{"formula": "AlBN₂", "sg": "P-4m2, no. 115", "case": "-1% (001) biaxial strain", "xc": "HSE06", "computed minimum vertical band gap [eV]": 4.546}
{"formula": "AlBaCu₂(10-10) slab", "sg": "P6₃/mmc, no. 194", "case": "11.1 Å thick film", "xc": "HSE06", "work function Φ [eV]": 2.64}